DFT results

| crystal | space group | functional | bulk modulus B<sub>0</sub> [GPa] |
|---|---|---|---|
| LiRh2O4 | Pmn21 | r²SCAN | 165 |
| Sr2AuO3 | Immm | r²SCAN | 97 |
| MnFe<sub>2</sub>Co<sub>3</sub>Si<sub>6</sub> | No. 12 | PET-OMat-S (machine-learned potential) | 218 |
| LaY6Al2 | C2/m | r²SCAN | 45 |
| Y<sub>3</sub>PtAg<sub>2</sub> | No. 164 | r²SCAN | 87 |
| Pr<sub>4</sub>CuS<sub>3</sub> | No. 166 | r²SCAN | 78 |
| Ti<sub>3</sub>Ru<sub>4</sub>Ir | No. 166 | PBEsol | 252 |
| Y<sub>2</sub>ZrS<sub>5</sub> | No. 62 | r²SCAN | 90 |